trigonal PtPd₂ (P3̄m1)
functional: HSE12
unit-cell volume (3 atoms): 44.62 Å³
volume per atom: 14.87 Å³

monoclinic HfZr₃S₂Se₆ (Pm)
functional: PBE+D3(BJ)
unit-cell volume: 284.8 Å³
number of formula units Z: 1

orthorhombic ReRh₂ (Cmcm)
functional: SevenNet-0 (machine-learned potential)
unit-cell volume (12 atoms): 172.8 Å³

tetragonal ordered YTiSi₀.₇₅Ge₀.₂₅ (I4mm)
functional: HSE06 hybrid DFT
unit-cell volume: 493.0 Å³
number of atoms in the cell: 24

trigonal In₄Se₃S (P3m1)
functional: r2SCAN+D3(BJ)
unit-cell volume: 230.0 Å³
number of formula units Z: 1

cubic Sc₃Os₂Si (Fd3̄m)
functional: r2SCAN meta-GGA
unit-cell volume (Z = 16): 1716 Å³

cubic BaPbZrSnO₆ (F4̄3m)
functional: PET-OMAD-S (machine-learned potential)
unit-cell volume: 562.2 Å³
number of atoms in the cell: 40
volume per atom: 14.06 Å³

Ta3Rh3Cu4 (P3m1)
functional: r2SCAN meta-GGA
unit-cell volume (10 atoms): 144.9 Å³

Sr2MnReN4 (Pmmn)
functional: r2SCAN meta-GGA
unit-cell volume (Z = 2): 252.0 Å³
volume per atom: 15.75 Å³

orthorhombic Ni₂PtPd (Pmmm)
functional: DFT (PBE)
unit-cell volume (Z = 1): 53.30 Å³
volume per atom: 13.32 Å³

cubic GaSc₃N₄ (P4̄3m)
functional: DFT-LDA
unit-cell volume: 105.6 Å³
number of formula units Z: 1

tetragonal Zr₄Ni₄LiAg (P4/mnc)
functional: DFT (PBEsol)
unit-cell volume (20 atoms): 322.4 Å³
volume per atom: 16.12 Å³

rhombohedral Sc₂PbSb (R3̄m)
functional: DFT (PBEsol)
unit-cell volume (hexagonal axes): 300.5 Å³
number of atoms in the cell: 12
volume per atom: 25.04 Å³

cubic BaPo (Fm3̄m)
functional: r2SCAN+rVV10
unit-cell volume (8 atoms): 365.7 Å³

In4Ga2P3SbAs2 (Cm)
functional: DFT (PBEsol)
unit-cell volume (24 atoms): 618.8 Å³

triclinic Cu₃NiV₄O₁₄ (P1)
functional: r2SCAN meta-GGA
unit-cell volume: 290.5 Å³
number of formula units Z: 1
volume per atom: 13.20 Å³